Simulation summary

Q: What does PBEsol give for Au2Y (space group I4/mmm)?
A: The volume of the conventional unit cell is 121.0 Å³ and the number of atoms in the cell is 6.

Q: What does PBE give for wurtzite aluminium antimonide?
A: The unit-cell volume (Z = 2) is 121.0 Å³ and the volume per atom is 30.24 Å³.

Q: What does PET-OMat-S (machine-learned potential) give for cobalt monogermanide (CoGe) (space group P6/mmm)?
A: The unit cell volume is 83.51 Å³ and the number of atoms in the cell is 6.

Q: What does r2SCAN+rVV10 give for Ir2Y7Se2 (space group Imm2)?
A: The volume of the conventional unit cell (Z = 2) is 545.4 Å³.

Q: What does r2SCAN give for Al2Pt4La (space group I4/mmm)?
A: The unit-cell volume (14 atoms) is 244.3 Å³.

Task: estimate the r2SCAN result for PdRhTe2 (space group P-3m1).
Answer: volume of the unit cell 83.84 Å³ and number of formula units Z 1

Q: What does HSE06+D3 give for Li2CsBS3 (space group Pnma)?
A: The unit cell volume (28 atoms) is 604.5 Å³.

Task: estimate the PBEsol result for CuLaSe2 (space group Pmma).
Answer: conventional cell volume 210.8 Å³ and number of atoms in the cell 8

Task: estimate the MACE-MPA-0 (machine-learned potential) result for AgAu (space group P21/m).
Answer: unit cell volume 72.02 Å³ and number of atoms in the cell 4

Q: What does r2SCAN give for SrCaNI (space group P-3m1)?
A: The conventional cell volume is 198.6 Å³, the number of atoms in the cell is 8 and the volume per atom is 24.83 Å³.

Q: What does PET-OMAD-S (machine-learned potential) give for body-centered cubic strontium?
A: The unit cell volume (2 atoms) is 102.1 Å³.

Task: estimate the LDA result for hafnium disulphide (HfS2) (space group P63mc).
Answer: cell volume (Z = 2) 126.8 Å³ and volume per atom 21.13 Å³

Q: What does PBEsol give for manganese silicon nitride (MnSiN2) (space group P63/mmc) (remark: not the ground state)?
A: The cell volume (8 atoms) is 77.57 Å³.

Q: What does r2SCAN+D3(BJ) give for Hf3STe5 (space group R3)?
A: The volume of the conventional unit cell (hexagonal axes) is 805.1 Å³, the number of atoms in the cell is 27 and the volume per atom is 29.82 Å³.

Q: What does PBEsol give for MgHgSeTe (space group R3m)?
A: The conventional cell volume (hexagonal axes, 12 atoms) is 292.6 Å³.

Task: estimate the r2SCAN+rVV10 result for sodium monosilicide (NaSi) (space group C2/c).
Answer: unit cell volume (32 atoms) 743.4 Å³

Q: What does LDA give for caesium tellurate (Cs2TeO4) (space group I-42m)?
A: The conventional cell volume is 432.0 Å³ and the number of formula units Z is 2.

Task: estimate the PET-MAD-S 1.6+D3(BJ) (machine-learned potential) result for Hf3ZrSe8 (space group P-1).
Answer: unit-cell volume 604.2 Å³, number of atoms in the cell 24 and volume per atom 25.17 Å³

Q: What does r2SCAN give for YCaN3 (space group Cm)?
A: The unit cell volume is 136.6 Å³ and the number of formula units Z is 2.

Q: What does PET-OMAD-S (machine-learned potential) give for Bi2Sc3S (space group Immm)?
A: The conventional cell volume (Z = 2) is 276.4 Å³ and the volume per atom is 23.03 Å³.

Q: What does PBE give for zirconium orthosilicate (ZrSiO4) (space group Cmmm)?
A: The unit cell volume (12 atoms) is 127.2 Å³ and the volume per atom is 10.60 Å³.

Q: What does rVV10 give for SnTaZrTe6 (space group P1)?
A: The cell volume is 285.5 Å³, the number of atoms in the cell is 9 and the volume per atom is 31.72 Å³.

Task: estimate the PBE result for rock-salt muriate of potash (space group Fm-3m).
Answer: volume of the unit cell 259.8 Å³, number of formula units Z 4 and volume per atom 32.48 Å³

Q: What does r2SCANh give for Al4BaS7 (space group Fmm2)?
A: The volume of the unit cell (Z = 4) is 1094 Å³.

Task: estimate the r2SCAN result for CuAu-ordered GaInSb2.
Answer: unit cell volume 127.9 Å³ and number of formula units Z 1

Task: estimate the HSE06 result for thortveitite-type indium pyrosilicate.
Answer: conventional cell volume 264.1 Å³ and number of atoms in the cell 22

Q: What does SevenNet-0 (machine-learned potential) give for Cu6Sc2Ge (space group C2/m) (remark: doubtful: it relaxed to a cell whose proportions differ from the given one's by over 8%)?
A: The volume of the conventional unit cell is 263.1 Å³, the number of formula units Z is 2 and the volume per atom is 14.62 Å³.

Q: What does r2SCAN give for PON (space group P1)?
A: The cell volume (Z = 8) is 299.3 Å³ and the volume per atom is 12.47 Å³.

Q: What does WC give for ScSb2O4Cl (space group P4/mmm)?
A: The conventional cell volume (Z = 1) is 114.2 Å³.

Task: estimate the r2SCAN result for beryllium sulphide (BeS) (space group Imm2).
Answer: unit-cell volume 868.0 Å³ and number of atoms in the cell 56

Q: What does HSE06 give for Rb4GeO4 (space group C2/c)?
A: The conventional cell volume (Z = 4) is 769.7 Å³.

Task: estimate the r2SCAN+rVV10 result for LiPb2InSe4 (space group P2/m).
Answer: cell volume V (Z = 1) 199.4 Å³ and volume per atom 24.93 Å³